At the derived from perturbation theory for the dielectric response (r2SCAN) level, rucklidgeite (PbBi₂Te₄) shows a largest principal refractive index of 5.17 and a mean Born charge of Bi of 6.23 e.
According to a dielectric-dependent hybrid + SOC, a SrₓPb₁₋ₓHfO₃ (x = 0.5)/PbZrO₃ heterostructure grown on PrScO₃(001) (remark: this method failed a lab check: barrier for electrons) has an electron barrier from the first layer into the second of -0.791 eV.